Calculated properties

We ran DFT (r2SCAN) on barium palladium gold phosphide (Ba2Pd6AuP) (C2/m) and found that its electrons per atom (filled shells, Ba 5p) is 6.0, its band centre from the Fermi level (filled shells, Ba 5p) is -13.41 eV, its electrons per atom (filled shells, Pd 4d) is 9.4, its band centre from the Fermi level (filled shells, Pd 4d) is -2.63 eV, its electrons per atom (filled shells, Au 5d) is 9.7 and its band centre from the Fermi level (filled shells, Au 5d) is -4.22 eV.

We ran r2SCAN+rVV10 on Tm2(C2O4)3·6H2O (P-1) and found that its electrons per atom (filled shells, O 2p) is 4.8 and its band centre from the valence band top (filled shells, O 2p) is -3.38 eV.

When β-mercury peroxide is calculated with r2SCAN+rVV10, the electrons per atom (filled shells, Hg 5d) is 9.8, the band centre from the valence band top (filled shells, Hg 5d) is -6.42 eV, the electrons per atom (filled shells, O 2p) is 4.5 and the band centre from the valence band top (filled shells, O 2p) is -4.62 eV.

We ran r2SCAN+U on calcium copper oxide (CaCuO2) (Cmmm) and found that its electrons per atom (filled shells, Cu 3d) is 9.3, its band centre from the valence band top (filled shells, Cu 3d) is -3.97 eV, its electrons per atom (filled shells, O 2p) is 5.3 and its band centre from the valence band top (filled shells, O 2p) is -2.61 eV.

We ran DFT (r2SCAN) on intermetallic Zr5Ti4Ir4 (I4/m) and found that its electrons per atom (filled shells, Zr 4d) is 3.0, its band centre from the Fermi level (filled shells, Zr 4d) is -2.18 eV, its electrons per atom (filled shells, Ti 3d) is 2.9, its band centre from the Fermi level (filled shells, Ti 3d) is -1.97 eV, its electrons per atom (filled shells, Ir 5d) is 7.9 and its band centre from the Fermi level (filled shells, Ir 5d) is -3.43 eV.

When NH4HS2O7 (P21/c) is calculated with r2SCAN+rVV10, the electrons per atom (filled shells, N 2p) is 4.2, the band centre from the valence band top (filled shells, N 2p) is -6.08 eV, the electrons per atom (filled shells, H 1s) is 0.4, the band centre from the valence band top (filled shells, H 1s) is -6.56 eV, the electrons per atom (filled shells, S 3p) is 1.4 and the band centre from the valence band top (filled shells, S 3p) is -6.30 eV.

When intermetallic Hf2CoGa3 (Cm) is calculated with DFT (r2SCAN), the electrons per atom (filled shells, Hf 5d) is 3.1, the band centre from the Fermi level (filled shells, Hf 5d) is -2.38 eV, the electrons per atom (filled shells, Co 3d) is 7.8, the band centre from the Fermi level (filled shells, Co 3d) is -1.90 eV, the electrons per atom (filled shells, Ga 4s) is 1.0 and the band centre from the Fermi level (filled shells, Ga 4s) is -7.29 eV.

When YSeI (Pmmn) is calculated with r2SCAN+rVV10, the electrons per atom (filled shells, Y 4d) is 1.8, the electrons per atom (filled shells, Se 4p) is 4.7, the band centre from the valence band top (filled shells, Se 4p) is -1.72 eV, the electrons per atom (filled shells, I 5p) is 5.3 and the band centre from the valence band top (filled shells, I 5p) is -1.47 eV.

When francisite-type BiCu3O2(SeO3)2Br is calculated with r2SCAN+U+rVV10, the electrons per atom (filled shells, Se 4p) is 2.1, the band centre from the valence band top (filled shells, Se 4p) is -5.67 eV, the electrons per atom (filled shells, Br 4p) is 5.7, the band centre from the valence band top (filled shells, Br 4p) is -0.76 eV, the electrons per atom (filled shells, O 2p) is 4.9 and the band centre from the valence band top (filled shells, O 2p) is -3.71 eV.

We ran r2SCAN+rVV10 on RbSbSeS (P-1) and found that its electrons per atom (filled shells, Rb 4p) is 6.0, its band centre from the valence band top (filled shells, Rb 4p) is -10.33 eV, its electrons per atom (filled shells, Sb 5s) is 1.8, its band centre from the valence band top (filled shells, Sb 5s) is -8.25 eV, its electrons per atom (filled shells, Sb 5p) is 2.6 and its electrons per atom (filled shells, Se 4p) is 4.7.

We ran DFT (r2SCAN) on NaBa4Al2B8O18Br3 (P42nm) and found that its electrons per atom (filled shells, O 2p) is 5.0, its band centre from the valence band top (filled shells, O 2p) is -3.98 eV, its electrons per atom (filled shells, Br 4p) is 5.7 and its band centre from the valence band top (filled shells, Br 4p) is -1.89 eV.

We ran DFT (r2SCAN) on terbium indium germanide (Tb11In6Ge4) (I4/mmm) and found that its electrons per atom (filled shells, Tb 5d) is 2.0, its band centre from the Fermi level (filled shells, Tb 5d) is -1.74 eV, its electrons per atom (filled shells, In 5s) is 1.1, its band centre from the Fermi level (filled shells, In 5s) is -5.49 eV, its electrons per atom (filled shells, In 5p) is 2.3 and its band centre from the Fermi level (filled shells, In 5p) is -1.87 eV.